Computed values

| Crystal | Symmetry | System | Theory | Result |
|---|---|---|---|---|
| intermetallic NiCu3 | Pm-3m, #221 | cell parameters taken from PtCu3 | PBEsol | net spin moment 0.0 μ_B/atom |
| α-titanium | - | at a pressure of 5 GPa | LDA | lowest zone-center optical phonon frequency (negative if imaginary) 100.8 cm-1 |